Computed values

formula, symmetry, system, functional, total magnetic moment per atom [Bohr magnetons per atom]
monoclinic ZnNi2O3(O2), "C2/m, #12", -, r2SCAN+U, 0.00
A15 niobium, -, -, DFT-r2SCAN, 0.00
tetragonal GaGeNbO6, "P42nm, #102", -, DFT-HSE06, 0.00
orthorhombic Cs2FeTe2, "Ibam, #72", -, r2SCAN+rVV10, 0.00
tetragonal MnNiIr2, "P4/mmm, #123", -, DFT-r2SCAN, 0.79
Co3Au3Sn2, Pm, +1% uniaxial strain along [010], DFT-HSE06, 0.00
monoclinic Na3Mn2BiO6, "C2, #5", +0.75% biaxial strain parallel to (001), DFT-HSE06, 0.00
tetragonal BiOSe, "I4/mmm, #139", -, r2SCAN+D4, 0.00
trigonal BaRuV2O8, "P-3m1, #164", "(10-10) surface plane, 9.5 Å thick film", DFT-PBEsol, 0.17
tetragonal Mg4CoCu3, "P4/mmm, #123", -, DFT-PBEsol, 0.11
monoclinic NaHf5Ti2Si7Te7, "Cc, #9", -, DFT-r2SCAN, 0.00
tetragonal CuAu8, "I4/mmm, #139", -, DFT-r2SCAN, 0.00
trigonal MgCu2Ag, "P3, #143", -, DFT-r2SCAN, 0.00
tetragonal Mo5Cr4, "I4/mmm, #139", -, DFT-r2SCAN, 0.00
tetragonal BiScSe, "P4/nmm, #129", -, DFT-r2SCAN, 0.00
rhombohedral Na9FeMo6O24, "R-3, #148", -, r2SCAN+U, 0.12